Pb3Sn2ZnTe6 (C2/m) / MACE-MPA-0 (machine-learned potential) (remark: without LO-TO splitting) / top zone-centre optical mode: 134 cm⁻¹
Cu3O2(AsF6) (C2/m) / r2SCAN+U+rVV10 / spin polarization of the current: -100 %
Nb4Mo3Cr (P4/mmm) / r²SCAN / C11: 355 GPa / C12: 115 GPa / C13: 124 GPa / C33: 353 GPa / C44: 47.2 GPa / C66: 53.6 GPa
NO2 (P-1), at 1.5 GPa / HSE06+BSE / binding energy of the lowest Q = 0 exciton: 3.578 eV